DFT results

Hf3Na2Cl8 [R3m] was studied in DFT-PBEsol, where its volume of the conventional unit cell (hexagonal axes, 39 atoms) equals 873.9 Å³.